DFT results

Fe4HfP12 in Im-3 by r²SCAN => energy above the hull (EAH) 86 meV/atom, cohesive energy of the solid 4.29 eV per atom, D(EF) 0.05 per eV per atom, bare Sommerfeld coefficient 2.0 mJ/(mol K²), mass density 5.60 g cm⁻³, formation energy with SOC -0.429 eV per atom
As4S4 in C2/c by r2SCAN+rVV10 => S_vib(50 K) 48.8 J/(mol K), S_vib(100 K) 104.8 J/(mol K), S_vib(200 K) 198.4 J/(mol K), S_vib(298 K) 267.2 J/(mol K), S_vib(600 K) 398.4 J/(mol K), S_vib(1000 K) 499.2 J/(mol K) [experimental value: standard entropy = 63.5 J/(mol K) for AsS (β, 298.15 K)]
V2PtS6 in C2/m, +2% uniaxial strain along [010] by PBEsol+DMFT => γ 5.049 mJ/(mol K²)
Ni3CaSb2 in C2/m by PBEsol+DMFT => γ 12.690 mJ/(mol K²)
Al7IrY2Ge4 in P-42_1m by r²SCAN => energy above the hull (EAH) 19 meV/atom, cohesive energy of the solid 4.55 eV per atom, D(EF) 0.18 per eV per atom, bare Sommerfeld coefficient 6.0 mJ/(mol K²), mass density 5.30 g cm⁻³, formation energy with SOC -0.550 eV per atom
CaPdF4 in I4/mcm by r²SCAN => heat capacity Cv at 50 K 21.6 J/(mol K), heat capacity Cv at 100 K 62.4 J/(mol K), heat capacity Cv at 200 K 109.2 J/(mol K), heat capacity Cv at 298 K 127.8 J/(mol K), heat capacity Cv at 600 K 143.4 J/(mol K), heat capacity Cv at 1000 K 147.6 J/(mol K)
AgPd in P-6m2 by r²SCAN => lowest optical-branch frequency at the BZ center (negative for an imaginary mode) 76.99 cm^-1, coefficient of linear expansion at 300 K averaged over the three principal axes 14.17 ppm/K, in-plane (⊥ c) coefficient of linear thermal expansion at 300 K 14.18 ppm/K, linear thermal expansion coefficient parallel to the c axis at 300 K 14.15 ppm/K, macroscopic Grüneisen parameter at 300 K 2.397, heat capacity at constant pressure (300 K) 50.32 J/(mol K)
A15 IrNb3 by GGA-PBEsol => coefficient of linear expansion at 300 K averaged over the three principal axes 5.420 ppm/K, macroscopic Grüneisen parameter at 300 K 1.633, heat capacity at constant pressure (300 K) 97.04 J/(mol K), entropy S at T = 298.15 K 132.80 J/(mol K)
Ni4BGe in P4/mmm by PBEsol+DMFT => γ 5.898 mJ/(mol K²)
Ir7Lu4Ge6 in Im-3m by r²SCAN => energy above the hull (EAH) 0.0 meV/atom, cohesive energy of the solid 6.26 eV per atom, D(EF) 0.29 per eV per atom, bare Sommerfeld coefficient 11.7 mJ/(mol K²), mass density 14.56 g cm⁻³, formation energy with SOC -0.925 eV per atom
Ti6CrGa5 in Immm, (001) surface, 12.0 Å film by PBEsol+DMFT => γ 37.60 mJ/(mol K²)
AlHfIr2 in I4/mmm by r²SCAN => energy above the hull (EAH) 0.0 meV/atom, cohesive energy of the solid 7.12 eV per atom, D(EF) 0.18 per eV per atom, bare Sommerfeld coefficient 1.68 mJ/(mol K²), mass density 15.75 g cm⁻³, formation energy with SOC -1.053 eV per atom
Sr2RbAsI2 in P-3m1 by PET-MAD, harmonic, at constant volume, on a structure that the potential relaxed and DFT didn't => harmonic heat capacity at 298 K by a learned potential 147.0 J/(mol K)
Hf3Al3C5 in P63/mmc by r²SCAN => energy above the hull (EAH) 0.0 meV/atom, cohesive energy of the solid 6.89 eV per atom, D(EF) 0.07 per eV per atom, bare Sommerfeld coefficient 2.0 mJ/(mol K²), mass density 8.60 g cm⁻³, formation energy with SOC -0.712 eV per atom
Ga12NiLu4 in Im-3m by r²SCAN => energy above the hull (EAH) 0.0 meV/atom, cohesive energy of the solid 3.84 eV per atom, D(EF) 0.16 per eV per atom, bare Sommerfeld coefficient 6.5 mJ/(mol K²), mass density 8.97 g cm⁻³
NbCo4Ga3 in I4/mmm by PBEsol+DMFT => γ 45.584 mJ/(mol K²)